First-principles data

r2SCAN meta-GGA predicts that the point defect I_Te in tetragonal GaSiTe₄ (I4̄) (1 in 20) has a unit cell dimension a of 6.101 Å, a c lattice constant of 10.72 Å, an average distance from the dopant site to its 2 nearest neighbors of 2.707 Å and a volumetric strain based on volume per atom of 2.253 %.

HSE06 hybrid DFT gives trigonal BaMgPt₂O₆ (P3̄1m) a theoretical minimum direct band gap of 4.12 eV.

r2SCAN+U gives AgMgNiCl6 (C2/c) an Ag-site Vzz of -8.73 ×10²¹ V/m², an EFG asymmetry parameter η at the Ag site of 0.26, a Mg-site Vzz of -1.27 ×10²¹ V/m², an EFG asymmetry parameter η at the Mg site of 0.19, an absolute value of the nuclear quadrupole coupling constant of magnesium of 6.12 MHz and a highest Mg NQR frequency of 1.82 MHz.

r2SCAN meta-GGA predicts that monoclinic Pb₂(SO₄)F₂ (C2/c) has an average atomic basin volume of lead from Bader analysis of 20.5 Å^3, an average atomic basin volume of sulfur from Bader analysis of 3.5 Å^3, an average atomic basin volume of oxygen from Bader analysis of 14.6 Å^3 and an average atomic basin volume of fluorine from Bader analysis of 13.8 Å^3.